According to r²SCAN, PdRu4Ti5 in P4/mmm has a compression modulus of 214 GPa.
According to r²SCAN, Ba2Pd3Au in R-3m has a compression modulus of 78 GPa.
At the r2SCAN+rVV10 level, MgSiB2O6 in R-3 shows a compression modulus of 185 GPa.
At the r²SCAN level, Sc4Sb2PS in P2/m shows a compression modulus of 84 GPa.
At the r²SCAN level, CrIn2S4 in Imma shows a compression modulus of 73 GPa.
According to r2SCAN+rVV10, Sn2K2S5 in C2/c has a compression modulus of 31 GPa.
At the r²SCAN level, Zn2CdGe3As2P4 in I-42d shows a compression modulus of 76 GPa.
At the r²SCAN level, LaMo6Se4S4 in P1 shows a compression modulus of 80 GPa.